Calculated properties

Crystal & Space group & Functional & Remark & Result \\
\hline
GaInP2N4O2 & P1 & SevenNet-l3i5 (machine-learned potential) & - & unit cell volume 128.3 Å³; number of formula units Z 1 \\
AsOF & Pnma & rev-vdW-DF2 & - & unit cell volume (Z = 4) 174.2 Å³ \\
PtPdGeSi & Pmn21 & optB86b-vdW & - & unit cell volume (8 atoms) 126.7 Å³; volume per atom 15.84 Å³ \\
Lu3TaO4N2 & P1 & hybrid DFT (HSE06) & - & unit cell volume (20 atoms) 271.4 Å³; volume per atom 13.57 Å³ \\
Ca4N4SeS & C2 & r2SCAN+SOC & - & unit cell volume 361.0 Å³; number of formula units Z 2 \\
AsSb & C2/m & r2SCAN+D3(BJ) & - & unit cell volume (Z = 4) 207.8 Å³ \\
Nb2Ru & Fmmm & DFT (PBEsol) & - & unit cell volume 194.1 Å³; number of atoms in the cell 12 \\
Sc2GeSiO7 & Cm & SevenNet-0 (machine-learned potential) & - & unit cell volume (Z = 2) 271.4 Å³ \\
Ti6ThN2 & P2_12_12 & DFT (r2SCAN) & - & unit cell volume 1127 Å³; number of formula units Z 8 \\
Ti2PbCaO6 & Pmm2 & SCAN & - & unit cell volume 127.9 Å³; number of atoms in the cell 10 \\
Ga2Ca3O6 & I4/mmm & PET-OMat-S (machine-learned potential) & - & unit cell volume (22 atoms) 279.3 Å³ \\
CsY2Te3 & P-3m1 & DFT (PBE) & - & unit cell volume (Z = 1) 216.1 Å³ \\
spinel Al2ZnS4 & - & r2SCAN+rVV10 & - & unit cell volume (56 atoms) 996.2 Å³ \\
TiNiSb & F-43m & DFT (r2SCAN) & - & unit cell volume 207.1 Å³; number of atoms in the cell 12 \\
Pd3Ni4Co & Cmmm & PET-OMat-S (machine-learned potential) & - & unit cell volume (16 atoms) 201.7 Å³ \\
CoNiCu8 & P2/m & DFT (r2SCAN) & - & unit cell volume 112.9 Å³; number of atoms in the cell 10 \\
HfIr6Al5 & Immm & DFT (r2SCAN) & - & unit cell volume (Z = 2) 340.3 Å³ \\
Pb3Zn5Li8 & P-43m & DFT (r2SCAN) & - & unit cell volume (16 atoms) 271.0 Å³ \\
Pb3Na2S4 & C2/m & r2SCAN+rVV10 & - & unit cell volume 488.5 Å³; number of formula units Z 2 \\
Sr2MgWO6 & I4/m & hybrid DFT (HSE06) & - & unit cell volume (20 atoms) 247.0 Å³ \\
ZnPbGeSe4 & I-4 & PET-MAD-S 1.6+D3(BJ) (machine-learned potential) & - & unit cell volume 407.8 Å³; number of atoms in the cell 14 \\
TaCsCl6 & C2/m & vdW-DF-C09 & doubtful: it relaxed to a cell whose proportions differ from the given one's by over 8% & unit cell volume 454.3 Å³; number of formula units Z 2 \\
InAg3Sr2 & Cm & GAM & - & unit cell volume 359.0 Å³; number of atoms in the cell 12 \\
Au3Na2CsAs2 & R-3m & r2SCAN+rVV10 & - & unit cell volume (hexagonal axes, 24 atoms) 601.2 Å³; volume per atom 25.05 Å³ \\